Crystal; Theory; Remark; Electronic dielectric constant ε_el; Static dielectric constant ε_0
amorphous In62Sn24W14 oxide; r2SCAN+rVV10; a learned potential made the glass; 4.40; 16.5
amorphous Si0.58Al0.33Sr0.09O0.698N0.698; r2SCAN+rVV10; a learned potential made the glass; 3.30; 8.41
a-In26.5Zn16.9O56.6; r2SCAN+rVV10; a learned potential made the glass; 4.52; 14.7
amorphous germanium-silicon-tellurium-selenium (44 at.% Ge, 21 at.% Si, 23 at.% Te and 12 at.% Se); r2SCAN+rVV10; a learned potential made the glass; 15.4; 21.2